Simulation summary

Crystal & Symmetry & Method & Result \\
\hline
orthorhombic NaGe₃P₃ & Pmc2₁ & r²SCAN & m*_DOS (electrons) 0.40 m₀; CB effective density of states at 300 K 6.5e+18 per cm³; ΔE to next CB 0.58 eV; effective hole mass 0.94 m₀; density-of-states mass md* for holes 2.2 m₀; NV (300 K) 8.1e+19 per cm³ \\
tetragonal Ba₁₃Sn₈Si₆P₂₂ & I-42m & r²SCAN+rVV10 & m*_DOS (electrons) 0.81 m₀; CB effective density of states at 300 K 1.8e+19 per cm³; ΔE to next CB 0.23 eV; effective hole mass 2.4 m₀; density-of-states mass md* for holes 3.6 m₀; NV (300 K) 1.7e+20 per cm³ \\
orthorhombic C₄H₆FeO₆ & P2₁2₁2₁ & r²SCAN+U+rVV10 & m*_DOS (electrons) 12 m₀; CB effective density of states at 300 K 9.9e+20 per cm³; CB1–CB2 separation within the CBM spin channel 0.00 eV; density-of-states mass md* for holes 24 m₀; NV (300 K) 2.9e+21 per cm³; energy separation to the next valence band of the same spin 0.00 eV \\
trigonal C₆H₆IN & P3₂ & r²SCAN+rVV10 & m*_DOS (electrons) 5.2 m₀; CB effective density of states at 300 K 3e+20 per cm³; ΔE to next CB 0.00 eV; effective hole mass 3.9 m₀; density-of-states mass md* for holes 7.6 m₀; NV (300 K) 5.3e+20 per cm³ \\
triclinic K₆U₂Mo₄O₂₁ & P-1 & r²SCAN & m*_DOS (electrons) 30 m₀; CB effective density of states at 300 K 4.1e+21 per cm³; ΔE to next CB 0.00 eV; effective hole mass 15 m₀; density-of-states mass md* for holes 12 m₀; NV (300 K) 1.1e+21 per cm³ \\
orthorhombic Zr₃O₃N₂ & Cmcm & r²SCAN & m*_DOS (electrons) 1.6 m₀; CB effective density of states at 300 K 5.1e+19 per cm³; ΔE to next CB 0.00 eV; effective hole mass 1.1 m₀; density-of-states mass md* for holes 2.8 m₀; NV (300 K) 1.2e+20 per cm³ \\
tetragonal Li₇NbN₄ & P4₂/nmc & r²SCAN & m*_DOS (electrons) 1.4 m₀; CB effective density of states at 300 K 4.1e+19 per cm³; ΔE to next CB 0.15 eV; effective hole mass 1.5 m₀; density-of-states mass md* for holes 1.6 m₀; NV (300 K) 5.3e+19 per cm³ \\
triclinic Mo₂Si₄O₇(PO₄)₄ & P-1 & r²SCAN+U & m*_DOS (electrons) 16 m₀; CB effective density of states at 300 K 1.6e+21 per cm³; CB1–CB2 separation within the CBM spin channel 0.05 eV; effective hole mass 6.9 m₀; density-of-states mass md* for holes 13 m₀; NV (300 K) 1.1e+21 per cm³ \\